Simulation summary

Within PBEsol+D3(BJ), rutile MgF2 [P42/mnm] is found to have a cell volume of 66.17 Å³, a number of formula units Z of 2 and a volume per atom of 11.03 Å³.

Within DFT-PBEsol, MnFePd3Ni3 [P-4m2] is found to have a volume of the conventional unit cell (8 atoms) of 100.2 Å³.